r²SCAN predicts that C54 TiGe2 (space group Fddd) has a relative increase in electrical resistivity with temperature at 300 K of 0.38 % per K, a 77 K resistivity of 1.7 μΩ cm, a ρ_wire (8 nm, 300 K, best of three axes) of 28 μΩ cm, a current-weighted electron mean free path at 300 K of 11 nm, a Drude momentum relaxation time at 300 K of 14 fs and a κ_e (Wiedemann–Franz, 300 K) of 52 W/m·K.

PBEsol + spin-orbit coupling gives the Ba-Ir-Cu-Al compound BaIrCuAl5 (space group Imm2) a relative increase in electrical resistivity with temperature at 300 K of 0.37 % per K, a 77 K resistivity of 2.8 μΩ cm, a ρ_wire (8 nm, 300 K, best of three axes) of 26 μΩ cm, a current-weighted electron mean free path at 300 K of 11 nm, a Drude momentum relaxation time at 300 K of 15 fs and a κ_e (Wiedemann–Franz, 300 K) of 39 W/m·K.

r²SCAN gives the Sr-Ga-Sn compound SrGaSn (space group P6_3/mmc) a relative increase in electrical resistivity with temperature at 300 K of 0.34 % per K, a 77 K resistivity of 15 μΩ cm, a ρ_wire (8 nm, 300 K, best of three axes) of 86 μΩ cm, a current-weighted electron mean free path at 300 K of 12 nm, a Drude momentum relaxation time at 300 K of 19 fs and a κ_e (Wiedemann–Franz, 300 K) of 10 W/m·K.

r²SCAN predicts that Rh3Te8 (space group R-3) has a relative increase in electrical resistivity with temperature at 300 K of 0.35 % per K, a 77 K resistivity of 11 μΩ cm, a ρ_wire (8 nm, 300 K, best of three axes) of 76 μΩ cm, a current-weighted electron mean free path at 300 K of 9.7 nm, a Drude momentum relaxation time at 300 K of 15 fs and a κ_e (Wiedemann–Franz, 300 K) of 12 W/m·K.